DFT results

r2SCAN+rVV10 run on Ti4MnTe8 in C2/m finished: energy above hull = 3 meV/atom, cohesive energy = 4.13 eV/atom, states at Fermi level = 0.45 per eV per atom, unenhanced Sommerfeld coefficient = 13.7 mJ/(mol K²), density = 6.21 g/cm³, formation energy with spin-orbit coupling = -0.803 eV/atom
r²SCAN run on AgCu3 in C2/m finished: energy above hull = 95 meV/atom, cohesive energy = 3.54 eV/atom, states at Fermi level = 0.27 per eV per atom, unenhanced Sommerfeld coefficient = 2.52 mJ/(mol K²), density = 9.57 g/cm³
r²SCAN run on AlY2S in Cmcm finished: energy above hull = 2 meV/atom, cohesive energy = 5.08 eV/atom, states at Fermi level = 0.51 per eV per atom, unenhanced Sommerfeld coefficient = 4.76 mJ/(mol K²), density = 4.26 g/cm³
r2SCAN+rVV10 run on HfCl3 in P63/mcm finished: energy above hull = 38 meV/atom, states at Fermi level = 0.10 per eV per atom, unenhanced Sommerfeld coefficient = 0.96 mJ/(mol K²), density = 4.61 g/cm³, formation energy with spin-orbit coupling = -2.022 eV/atom [experimental value: HfCl3 (phase not stated): formation enthalpy -778 kJ/mol]
r²SCAN run on In2Cu3PdZr2 in P-4m2 finished: energy above hull = 0.0 meV/atom, cohesive energy = 4.41 eV/atom, states at Fermi level = 0.24 per eV per atom, unenhanced Sommerfeld coefficient = 4.56 mJ/(mol K²), density = 8.81 g/cm³
r²SCAN run on InPt6As in P4/mmm finished: energy above hull = 153 meV/atom, cohesive energy = 5.12 eV/atom, states at Fermi level = 0.61 per eV per atom, unenhanced Sommerfeld coefficient = 11.60 mJ/(mol K²), density = 17.77 g/cm³, formation energy with spin-orbit coupling = -0.170 eV/atom
r2SCAN+rVV10 run on Sn2CdAs2 in R-3m finished: energy above hull = 40 meV/atom, cohesive energy = 2.98 eV/atom, states at Fermi level = 0.26 per eV per atom, unenhanced Sommerfeld coefficient = 3.05 mJ/(mol K²), density = 6.85 g/cm³, formation energy with spin-orbit coupling = -0.100 eV/atom
r²SCAN run on AgRhCa4 in P4/mmm finished: energy above hull = 88 meV/atom, cohesive energy = 3.00 eV/atom, states at Fermi level = 0.37 per eV per atom, unenhanced Sommerfeld coefficient = 5.28 mJ/(mol K²), density = 3.46 g/cm³